Task: estimate the HSE result for interstitial Sr in Sr3Te2S (I4/mmm) (remark: further charges may be stable).
Answer: charge-state transition level (+/2+) referenced to the VBM 2.12 eV and charge-state transition level (+/2+) under the CBM 0.39 eV

Task: estimate the r2SCAN with HSE06 band edges result for Nd on the Ag site in MgAg2GeO4 (No. 82) (2c position, (x, y, z) = (0, 0.5, 0.25)) (remark: further charges may be stable; 4f levels left out).
Answer: charge-state transition level (+/2+) referenced to the VBM 1.79 eV, charge-state transition level (+/2+) under the CBM 0.19 eV and charge-state transition level (0/+) under the CBM 0.05 eV